At the r2SCAN+rVV10 level, cubic Cu3VS4 (110) with a cubic TiN (100) overlayer shows a d_min (film–substrate) of 1.90 Å and a dipole potential step across the interface of -0.970 eV.
At the r2SCAN+rVV10 level, tetragonal SnO (001) with a fcc Au (100) overlayer, lattice match 2 shows a d_min (film–substrate) of 2.57 Å and a dipole potential step across the interface of 1.29 eV.
According to r2SCAN+rVV10, marcasite-type OsSb2 (010) with a rhombohedral Sb (0001) overlayer has a d_min (film–substrate) of 2.62 Å and a dipole potential step across the interface of -0.19 eV.
According to r2SCAN+rVV10, tetragonal NbP (001) with a WC-type MoP (10-10) overlayer, lattice match 2 has a d_min (film–substrate) of 2.51 Å.
According to r2SCAN+rVV10, antifluorite K2S (110) with an A15 Nb3Te (110) overlayer has a d_min (film–substrate) of 2.58 Å and a dipole potential step across the interface of 1.97 eV.
According to r2SCAN+rVV10, tetragonal MoO2 (100) with an anti-ThCr2Si2-type La2BiO2 (101) overlayer has a d_min (film–substrate) of 2.02 Å and a contact potential difference V_CPD of -4.39 eV.
At the r2SCAN+rVV10 level, cubic SrF2 (111) with a cubic DyH2 (111) overlayer, lattice match 2 shows a d_min (film–substrate) of 2.26 Å and a dipole potential step across the interface of 1.22 eV.
According to r2SCAN+rVV10, rhombohedral RbLaS2 (10-14) with a bcc Mo (100) overlayer has a d_min (film–substrate) of 2.54 Å and a dipole potential step across the interface of 1.78 eV.
According to r2SCAN+rVV10, cubic CaSe (100) with a cubic VN (100) overlayer has a d_min (film–substrate) of 2.98 Å and a dipole potential step across the interface of 0.456 eV.
At the r2SCAN+rVV10 level, hexagonal AlN (11-20) with a hexagonal Ta2AlC (0001) overlayer, lattice match 3 shows a d_min (film–substrate) of 2.21 Å and a dipole potential step across the interface of 1.80 eV.
According to r2SCAN+rVV10, P63/mmc Tc(10-11) on I4/m Ga2Te5(101) has a d_min (film–substrate) of 2.55 Å and a dipole potential step across the interface of -0.132 eV.
According to r2SCAN+rVV10, cubic Bi4Si3O12 (100) with a tetragonal MoSi2 (001) overlayer has a d_min (film–substrate) of 1.66 Å and a dipole potential step across the interface of 0.323 eV.
At the r2SCAN+rVV10 level, tetragonal Bi2OS2 (001) with a tetragonal TaAs (001) overlayer shows a d_min (film–substrate) of 2.39 Å.
At the r2SCAN+rVV10 level, orthorhombic Sb2S3 (100) with a CsCl-type LiTl (110) overlayer shows a d_min (film–substrate) of 2.36 Å and a dipole potential step across the interface of -0.67 eV.
At the r2SCAN+rVV10 level, Fm-3m PtIn2(110) on Pm-3m LaAlO3(110) shows a d_min (film–substrate) of 2.16 Å and a dipole potential step across the interface of 0.60 eV.
At the r2SCAN+rVV10 level, PbFCl-type NdSF (001) with a cubic Fe4N (100) overlayer shows a d_min (film–substrate) of 2.42 Å and a dipole potential step across the interface of -0.706 eV.
At the r2SCAN+rVV10 level, orthorhombic Ba2ZnSb2 (010) with a cubic ZrN (100) overlayer shows a d_min (film–substrate) of 3.15 Å and a dipole potential step across the interface of -0.44 eV.
At the r2SCAN+rVV10 level, cubic C (110) with a cubic LaZn (110) overlayer shows a d_min (film–substrate) of 2.11 Å.
At the r2SCAN+rVV10 level, orthorhombic MgSiN2 (010) with a C15 NdPt2 (111) overlayer shows a d_min (film–substrate) of 2.18 Å and a dipole potential step across the interface of 0.30 eV.
At the r2SCAN+rVV10 level, cubic FeS2 (100) with a hexagonal Zr (0001) overlayer shows a d_min (film–substrate) of 2.43 Å and a dipole potential step across the interface of -0.19 eV.
According to r2SCAN+rVV10, Fm-3m Cu(100) on Immm RbO(011) has a d_min (film–substrate) of 3.37 Å and a dipole potential step across the interface of 2.84 eV.
At the r2SCAN+rVV10 level, tetragonal MgF2 (110) with a tetragonal V8N (210) overlayer shows a d_min (film–substrate) of 2.07 Å and a dipole potential step across the interface of 0.13 eV.
According to r2SCAN+rVV10, tetragonal BiOCl (001) with a fcc Al (100) overlayer has a d_min (film–substrate) of 3.15 Å and a dipole potential step across the interface of -0.394 eV.
According to r2SCAN+rVV10, P2/c Lu2WO6(001) on F-43m AlSb(110) has a d_min (film–substrate) of 1.73 Å and a dipole potential step across the interface of -1.36 eV.